Computed values

- LiLa4CoO8 in Cmmm: r²SCAN+U shifted to the HSE06 gap onset of direct absorption at 1 per μm 3.57 eV, calculated onset above band gap 0.16 eV, onset of direct absorption at 10 per μm 4.15 eV, direct absorption at 589 nm 0.00 per μm, efficiency of an ideal solar cell 0.5 μm thick by direct absorption 0.9 %
- Ca2BiO2(AsO4) in Cmc21, at 300 K: r²SCAN lattice thermal conductivity (a) 1.7 W/(m K), lattice thermal conductivity (b) 1.0 W/(m K), lattice thermal conductivity (c) 2.6 W/(m K)
- SrMgCr2O8 in P-3m1, hole carriers: r²SCAN + SOC Seebeck coefficient at 900 K (doping 1e+18 per cm³) 763 μV/K, Seebeck coefficient at 900 K (doping 1e+19 per cm³) 565 μV/K, Seebeck coefficient at 900 K (doping 1e+20 per cm³) 368 μV/K, Seebeck coefficient at 900 K (doping 1e+21 per cm³) 181 μV/K
- CaNi3B2 in P6_422: r²SCAN field gradient Vzz (Ca) 7.09 ×10²¹ V/m², field gradient's asymmetry (Ca) 0.03, quadrupole coupling size (Ca) 7.00 MHz, highest NQR line (Ca) 1.50 MHz, field gradient Vzz (B) -0.59 ×10²¹ V/m², field gradient's asymmetry (B) 0.27
- LaPdP in P6_3/mmc, conduction-band electrons: HSE06 + SOC Seebeck coefficient at 900 K (doping 1e+18 per cm³) -6 μV/K, Seebeck coefficient at 900 K (doping 1e+20 per cm³) -10 μV/K, Seebeck coefficient at 900 K (doping 1e+21 per cm³) -37 μV/K
- lithium hexafluoromanganate(IV) (Li2MnF6) in P-3m1: r²SCAN+U magnetisation 0.39 T
- Zn2NiIrO6 in P2_1/c: r²SCAN+U gap slope with pressure -7.1 meV/GPa, calculated gap slope with log volume 1.26 eV, calculated least direct gap slope with log volume 0.71 eV, log moment slope with log volume 0.47, hydrostatic bulk modulus 178 GPa
- Sr2Ni4Ga3 in Cmce: r²SCAN permittivity at 633 nm (ε1) -5.6, permittivity at 633 nm (ε2) 16
- Zr2Au6In in C2/m: r²SCAN absorption of a small sphere in water (400 to 700 nm) 13 μm²/μm³, absorption of a small sphere in water (700 to 1350 nm) 4.7 μm²/μm³
- CaYIrO6 in P-31c: r²SCAN elastic constant (C11) 215 GPa, elastic constant (C12) 110 GPa, elastic constant (C13) 65.2 GPa, elastic constant (C33) 82.0 GPa, elastic constant (C44) 50.6 GPa, elastic constant (C15) 7.6 GPa
- Hf2ZrRu3Co3Al3 in Imm2: r²SCAN energy of formation -0.7 eV per atom
- Ta3SnB2 in P63/mmc, 119Sn Mössbauer spectrum: r²SCAN isomer shift against CaSnO3 or SnO2 (Sn) 1.86 mm/s, quadrupole splitting (Sn) 1.99 mm/s, field gradient Vzz (Sn) -24.0 ×10²¹ V/m², field gradient's asymmetry (Sn) 0.00